Calculated properties

r2SCAN meta-GGA gives Zn2Ag3Cu3 (space group Pm) a CIE 1976 lightness of 93, an a* of -2, a b* value of 16 and a chroma C* of 16.
r2SCAN meta-GGA gives Cu3Te2 (space group P21/m) a CIE 1976 lightness of 62, an a* of -3, a b* value of -8 and a chroma C* of 9.
r2SCAN meta-GGA predicts that Sc4RhZn2Ga (space group R-3m) has a CIE 1976 lightness of 73, an a* of 2, a b* value of 4 and a chroma C* of 4.
r2SCAN meta-GGA gives PdIrTi (space group Cmcm) a CIE 1976 lightness of 81, an a* of -1, a b* value of -3 and a chroma C* of 3.
r2SCAN meta-GGA gives Ta2Nb4Mo (space group P-1) a CIE 1976 lightness of 79, an a* of 1, a b* value of 1 and a chroma C* of 1.
r2SCAN meta-GGA gives ZnAu4Ca2Si3 (space group P-4m2) a CIE 1976 lightness of 78, an a* of 1, a b* value of 1 and a chroma C* of 2.
r2SCAN+rVV10 gives NbSnTe2 (space group P-6m2) a CIE 1976 lightness of 72, an a* of 3, a b* value of 2 and a chroma C* of 4.
r2SCAN meta-GGA gives IrMg4Sr (space group Pmma) a CIE 1976 lightness of 80, an a* of 5, a b* value of 5 and a chroma C* of 7.
r2SCAN meta-GGA predicts that Ni6Dy3Si2 (space group Im-3m) has a CIE 1976 lightness of 85, an a* of -5, a b* value of 16 and a chroma C* of 17.
r2SCAN meta-GGA gives Y2Ru4IrB4 (space group Fmmm) a CIE 1976 lightness of 71, an a* of 2, a b* value of -2 and a chroma C* of 3.
r2SCAN meta-GGA gives V2Ni9Ga (space group P4/mmm) a CIE 1976 lightness of 86, an a* of 1, a b* value of 1 and a chroma C* of 1.
r2SCAN meta-GGA gives Sn2Ga3ZnY3 (space group P-62m) a CIE 1976 lightness of 80, an a* of 1, a b* value of -2 and a chroma C* of 3.
r2SCAN meta-GGA predicts that AuNi2Se4 (space group P-1) has a CIE 1976 lightness of 71, an a* of 0.00, a b* value of 12 and a chroma C* of 12.
r2SCAN meta-GGA gives Tl2K3O4 (space group C2/c) a CIE 1976 lightness of 38, an a* of 1, a b* value of -10 and a chroma C* of 10.
r2SCAN meta-GGA gives Zn2Rh3Co (space group P4/mmm) a CIE 1976 lightness of 82, an a* of -1, a b* value of 1 and a chroma C* of 2.
r2SCAN meta-GGA gives ScNi5Al4 (space group P4/mmm) a CIE 1976 lightness of 69, an a* of 3, a b* value of -2 and a chroma C* of 4.
r2SCAN meta-GGA predicts that Ga3Ca2Ge (space group Cm) has a CIE 1976 lightness of 78, an a* of -1, a b* value of -7 and a chroma C* of 7.
r2SCAN meta-GGA predicts that AlGaSr3Ge2 (space group Imm2) has a CIE 1976 lightness of 72, an a* of -1, a b* value of -3 and a chroma C* of 3.
r2SCAN meta-GGA gives VTi5C6 (space group C2/m) a CIE 1976 lightness of 75, an a* of 1, a b* value of -3 and a chroma C* of 3.
r2SCAN meta-GGA gives Sr3Pd2Ag7 (space group R-3m) a CIE 1976 lightness of 79, an a* of 8, a b* value of 5 and a chroma C* of 10.
r2SCAN meta-GGA gives AlRu5Si4 (space group P4/mmm) a CIE 1976 lightness of 67, an a* of -1, a b* value of -4 and a chroma C* of 4.
r2SCAN meta-GGA gives SnZrLa (space group P4/nmm) a CIE 1976 lightness of 75, an a* of -2, a b* value of 4 and a chroma C* of 4.
r2SCAN meta-GGA predicts that AuZn3 (space group Pmmn) has a CIE 1976 lightness of 84, an a* of 0.00, a b* value of -5 and a chroma C* of 5.
r2SCAN meta-GGA predicts that Zn3CuPt (space group C2/c) has a CIE 1976 lightness of 83, an a* of 4, a b* value of 9 and a chroma C* of 10.
r2SCAN meta-GGA gives BiAg8Ca3 (space group R3m) a CIE 1976 lightness of 83, an a* of 2, a b* value of 3 and a chroma C* of 3.
r2SCAN meta-GGA predicts that Rh5MoZr6 (space group Cmmm) has a CIE 1976 lightness of 77, an a* of 1, a b* value of 6 and a chroma C* of 6.
r2SCAN+rVV10 gives Y2As (space group Pnma) a CIE 1976 lightness of 66, an a* of 8, a b* value of -2 and a chroma C* of 9.
r2SCAN meta-GGA predicts that Nb2TiB6 (space group P6/mmm) has a CIE 1976 lightness of 81, an a* of 1, a b* value of 15 and a chroma C* of 15.
r2SCAN meta-GGA predicts that CaPdGa2 (space group Cmcm) has a CIE 1976 lightness of 77, an a* of 5, a b* value of -2 and a chroma C* of 6.
r2SCAN meta-GGA gives Ba3In2Sn7 (space group R-3m) a CIE 1976 lightness of 85, an a* of 1, a b* value of 3 and a chroma C* of 3.
r2SCAN meta-GGA predicts that AlSc3C3 (space group Pmma) has a CIE 1976 lightness of 69, an a* of 4, a b* value of 3 and a chroma C* of 6.
r2SCAN meta-GGA predicts that ZrZnGe (space group P4/nmm) has a CIE 1976 lightness of 76, an a* of -2, a b* value of -4 and a chroma C* of 4.